First-principles data

Formula; Symmetry; Functional; Unit cell volume (Z = 2) [Å³]
ReRu₂; P6₃/mmc; LDA; 80.55